Calculated properties

Compound & Symmetry & Functional & Remark & Formation energy from the elements [eV atom⁻¹] \\
\hline
BaMoAgP$_3$ & Pc, No. 7 & DFT (r2SCAN) & - & -0.65 \\
SrFe2OS2 & Pmmn & DFT (r2SCAN) & - & -1.49 \\
monoclinic CeNa2Rb2Se4 & C2/m & r2SCAN+rVV10 & - & -1.51 \\
Ta$_2$Nb$_3$HfC$_6$ & P3m1, No. 156 & DFT (PBEsol) & - & -0.72 \\
LaBi$_5$O$_9$ & Cm, No. 8 & r2SCAN+rVV10 & - & -1.69 \\
ScSeS & P2$_1$, No. 4 & DFT (r2SCAN) & - & -1.68 \\
Ba$_2$Sr$_6$Ni & Fm$\bar{3}$m, No. 225 & DFT (r2SCAN) & - & 0.01 \\
Ni$_2$IrPd & Pmmm, No. 47 & DFT (r2SCAN) & - & 0.05 \\
SrCaTi$_2$SnO$_8$ & Cm, No. 8 & vdW-DF-cx & doubtful: it includes the strain energy of another functional's geometry & -2.95 \\
Ru$_2$BeGe & Fm$\bar{3}$m, No. 225 & r2SCAN+rVV10 & - & -0.27 \\
CaY2O4 & Cmcm & OFR2 & doubtful: it includes the strain energy of another functional's geometry & -3.45 \\
KIn$_2$GaI$_4$ & P2/m, No. 10 & GAM & - & -0.84 \\